compound  symmetry  system  functional  DOS within ~0.2 eV of EF [states/eV per atom]
TaVW4  P4/mmm  (110) surface, 4.4 Å film  r2SCAN meta-GGA  1.226